DFT results

Crystal  Space group  Method  Result
Hg2SiO3(CO3)  Pmc2_1, #26  r²SCAN  density 6.07 g/cm³; energy above competing phases 71 meV/atom; cohesive energy 4.45 eV/atom
delafossite-type copper tantalum nitride  -  r2SCAN+rVV10  density 9.21 g/cm³; energy above competing phases 145 meV/atom; cohesive energy 6.25 eV/atom
Na2CdS2  Ibam, #72  r²SCAN  density 3.13 g/cm³; energy above competing phases 43 meV/atom; cohesive energy 2.90 eV/atom
LiV4O5  I4/m  r2SCAN+U  density 5.08 g/cm³; energy above competing phases 0 meV/atom; states at Fermi level 0.40 per eV per atom